Computed values

formula	symmetry	theory	result
TlMn(PO4)2	R-3	r²SCAN+U	convex hull distance ΔE_hull 96 meV/atom; total density of states (TDOS) at E_F 0.26 per eV per atom; Sommerfeld parameter γ from the bare DOS at E_F 7.4 mJ/(mol K²); ρ 5.26 g/cm^3; E_form (SOC) -1.990 eV per atom
Mg2Rh2Ge	Immm	r²SCAN	convex hull distance ΔE_hull 68 meV/atom; E_coh 4.17 eV per atom; total density of states (TDOS) at E_F 0.41 per eV per atom; Sommerfeld parameter γ from the bare DOS at E_F 4.80 mJ/(mol K²); ρ 6.46 g/cm^3
Y2Pd12Si7	P-3	r²SCAN	convex hull distance ΔE_hull 0.0 meV/atom; E_coh 5.12 eV per atom; total density of states (TDOS) at E_F 0.28 per eV per atom; Sommerfeld parameter γ from the bare DOS at E_F 13.9 mJ/(mol K²); ρ 8.39 g/cm^3
Sc2Zn3Sn3	Pmmm	r²SCAN	convex hull distance ΔE_hull 68 meV/atom; E_coh 3.10 eV per atom; total density of states (TDOS) at E_F 0.40 per eV per atom; Sommerfeld parameter γ from the bare DOS at E_F 7.60 mJ/(mol K²); ρ 6.77 g/cm^3; E_form (SOC) -0.320 eV per atom
MgAg2Ga	P6_3/mmc	r²SCAN	convex hull distance ΔE_hull 9 meV/atom; E_coh 2.69 eV per atom; total density of states (TDOS) at E_F 0.25 per eV per atom; Sommerfeld parameter γ from the bare DOS at E_F 2.36 mJ/(mol K²); ρ 7.03 g/cm^3
TiPdAuAl	F-43m	r²SCAN	convex hull distance ΔE_hull 78 meV/atom; E_coh 4.57 eV per atom; total density of states (TDOS) at E_F 0.56 per eV per atom; Sommerfeld parameter γ from the bare DOS at E_F 5.24 mJ/(mol K²); ρ 10 g/cm^3; E_form (SOC) -0.643 eV per atom
La2Pd3	Cmce	r²SCAN	convex hull distance ΔE_hull 72 meV/atom; E_coh 4.83 eV per atom; total density of states (TDOS) at E_F 0.61 per eV per atom; Sommerfeld parameter γ from the bare DOS at E_F 7.15 mJ/(mol K²); ρ 8.74 g/cm^3
BaZn2AlGe	I4mm	r²SCAN	convex hull distance ΔE_hull 42 meV/atom; E_coh 2.86 eV per atom; total density of states (TDOS) at E_F 0.32 per eV per atom; Sommerfeld parameter γ from the bare DOS at E_F 3.80 mJ/(mol K²); ρ 5.55 g/cm^3
ScZn3	P6_3/mmc	r²SCAN	convex hull distance ΔE_hull 30 meV/atom; E_coh 2.44 eV per atom; total density of states (TDOS) at E_F 0.41 per eV per atom; Sommerfeld parameter γ from the bare DOS at E_F 3.92 mJ/(mol K²); ρ 6.23 g/cm^3
BiMo2S2	P21/m	r²SCAN	convex hull distance ΔE_hull 73 meV/atom; E_coh 4.40 eV per atom; total density of states (TDOS) at E_F 0.39 per eV per atom; Sommerfeld parameter γ from the bare DOS at E_F 4.60 mJ/(mol K²); ρ 7.63 g/cm^3; E_form (SOC) -0.499 eV per atom
Zr4AuGaN2	P-6m2	r²SCAN	convex hull distance ΔE_hull 93 meV/atom; E_coh 6.06 eV per atom; total density of states (TDOS) at E_F 0.40 per eV per atom; Sommerfeld parameter γ from the bare DOS at E_F 7.60 mJ/(mol K²); ρ 8.39 g/cm^3; E_form (SOC) -1.245 eV per atom
Y2IrSn6	Cmmm	r²SCAN	convex hull distance ΔE_hull 46 meV/atom; E_coh 4.40 eV per atom; total density of states (TDOS) at E_F 0.39 per eV per atom; Sommerfeld parameter γ from the bare DOS at E_F 8.37 mJ/(mol K²); ρ 8.00 g/cm^3; E_form (SOC) -0.512 eV per atom
La2RhIn6Sn2	P4/mmm	r²SCAN	convex hull distance ΔE_hull 2 meV/atom; E_coh 3.69 eV per atom; total density of states (TDOS) at E_F 0.38 per eV per atom; Sommerfeld parameter γ from the bare DOS at E_F 9.9 mJ/(mol K²); ρ 7.76 g/cm^3; E_form (SOC) -0.587 eV per atom
Ba3In4Sn7	C2/m	r²SCAN	convex hull distance ΔE_hull 73 meV/atom; E_coh 3.16 eV per atom; total density of states (TDOS) at E_F 0.36 per eV per atom; Sommerfeld parameter γ from the bare DOS at E_F 12.0 mJ/(mol K²); ρ 6.47 g/cm^3; E_form (SOC) -0.410 eV per atom
Sc2NbRu5Si2	P4/mbm	r²SCAN	convex hull distance ΔE_hull 0.0 meV/atom; E_coh 6.26 eV per atom; total density of states (TDOS) at E_F 0.39 per eV per atom; Sommerfeld parameter γ from the bare DOS at E_F 9.3 mJ/(mol K²); ρ 8.10 g/cm^3
ZrInSb	P4/nmm	r²SCAN+rVV10	convex hull distance ΔE_hull 68 meV/atom; E_coh 4.31 eV per atom; total density of states (TDOS) at E_F 0.41 per eV per atom; Sommerfeld parameter γ from the bare DOS at E_F 2.91 mJ/(mol K²); ρ 7.43 g/cm^3; E_form (SOC) -0.504 eV per atom
Hf2NbSn	P4/mmm	r²SCAN	convex hull distance ΔE_hull 12 meV/atom; E_coh 5.88 eV per atom; total density of states (TDOS) at E_F 0.63 per eV per atom; Sommerfeld parameter γ from the bare DOS at E_F 5.92 mJ/(mol K²); ρ 11.58 g/cm^3; E_form (SOC) -0.281 eV per atom
Bi2CoPd3O8	P-1	r²SCAN+U	convex hull distance ΔE_hull 0.0 meV/atom; total density of states (TDOS) at E_F 0.20 per eV per atom; Sommerfeld parameter γ from the bare DOS at E_F 6.7 mJ/(mol K²); ρ 8.97 g/cm^3; E_form (SOC) -0.994 eV per atom
Zr4NiCu	Cmmm	r²SCAN	convex hull distance ΔE_hull 37 meV/atom; E_coh 5.40 eV per atom; total density of states (TDOS) at E_F 0.56 per eV per atom; Sommerfeld parameter γ from the bare DOS at E_F 7.92 mJ/(mol K²); ρ 7.13 g/cm^3
LaYPdAg	F-43m	r²SCAN	convex hull distance ΔE_hull 77 meV/atom; E_coh 4.27 eV per atom; total density of states (TDOS) at E_F 0.76 per eV per atom; Sommerfeld parameter γ from the bare DOS at E_F 7.20 mJ/(mol K²); ρ 7.50 g/cm^3
YPtB4	I4/mmm	r²SCAN	convex hull distance ΔE_hull 0.0 meV/atom; E_coh 6.43 eV per atom; total density of states (TDOS) at E_F 0.18 per eV per atom; Sommerfeld parameter γ from the bare DOS at E_F 2.52 mJ/(mol K²); ρ 8.17 g/cm^3; E_form (SOC) -0.669 eV per atom
LaRh2PdB	P4/mmm	r²SCAN	convex hull distance ΔE_hull 13 meV/atom; E_coh 5.77 eV per atom; total density of states (TDOS) at E_F 0.13 per eV per atom; Sommerfeld parameter γ from the bare DOS at E_F 1.50 mJ/(mol K²); ρ 9.73 g/cm^3
La2Rh5Zn2Sn	P4/mbm	r²SCAN	convex hull distance ΔE_hull 40 meV/atom; E_coh 4.78 eV per atom; total density of states (TDOS) at E_F 0.43 per eV per atom; Sommerfeld parameter γ from the bare DOS at E_F 10.1 mJ/(mol K²); ρ 9.74 g/cm^3; E_form (SOC) -0.649 eV per atom
Ce2Cu2Cd	C2/m	r²SCAN	convex hull distance ΔE_hull 0.0 meV/atom; E_coh 3.56 eV per atom; total density of states (TDOS) at E_F 0.93 per eV per atom; Sommerfeld parameter γ from the bare DOS at E_F 10.95 mJ/(mol K²); ρ 7.42 g/cm^3